Computed values

Crystal; Symmetry; Case; Theory; Surface energy per unit area [J/m^2]
tetragonal Cs2TeCl4Br2; I4/mmm, tetragonal; (1 0 1) surface plane, t_film = 12.2 Å; SevenNet-l3i5 (machine-learned potential); 0.02